Computed values

CoFe₃(PO₄)₄ (Pm) by HSE06 -> largest unsigned sphere-projected magnetic moment among iron sites 4.02 Bohr magnetons, largest unsigned sphere-projected magnetic moment among cobalt sites 3.06 Bohr magnetons, largest unsigned sphere-projected magnetic moment among oxygen sites 0.15 Bohr magnetons
ZrPtNi₄ (F4̄3m) by HSE06 -> wavenumber of the lowest-lying optical phonon at the Brillouin zone centre (negative if imaginary) 124.8 cm⁻¹